B2 AuMg (space group Pm-3m), (110) surface | r²SCAN | surface energy per unit area: 0.92 J m⁻²
Sr3Co(CN)3 (space group P63/m), (11-20) surface, ending in N (out of SrN) over Sr (out of SrN), N (out of SrN), C, Sr (out of SrN) and SrCN | r²SCAN | calculated surface band gap: 1.24 eV
CuMoO4-III, (111) surface, 2 O termination above O | r²SCAN | surface energy per unit area: 0.40 J m⁻²
Ca2Mg3Cd (space group P63/mmc) | r²SCAN | mean atomic volume: 26.9 Å³/atom
CGeLaRu2 (space group Cmcm) | r²SCAN | electric field gradient Vzz at La: -4.45 ×10²¹ V/m² | La quadrupolar asymmetry parameter ηQ: 0.61 | La quadrupolar coupling constant CQ (absolute value): 22.2 MHz | highest La NQR frequency: 4.57 MHz | electric field gradient Vzz at Ru: -6.05 ×10²¹ V/m² | Ru quadrupolar asymmetry parameter ηQ: 0.64
PtGe2 (space group P-1) | r²SCAN | bulk elastic modulus: 111 GPa
LaNiIn4 (space group Cmcm), neutral In vacancy, site 4a at 0 0 0, In-rich | r²SCAN | defect formation energy: 1.05 eV
AsIrS (space group Pca21), conduction electrons | HSE06 + SOC | Seebeck coefficient at 300 K and a carrier concentration of 1e+18 cm⁻³: -434 μV K⁻¹ | Seebeck coefficient at 300 K and a carrier concentration of 1e+19 cm⁻³: -240 μV K⁻¹ | Seebeck coefficient at 300 K and a carrier concentration of 1e+20 cm⁻³: -84 μV K⁻¹ | Seebeck coefficient at 300 K and a carrier concentration of 1e+21 cm⁻³: -21 μV K⁻¹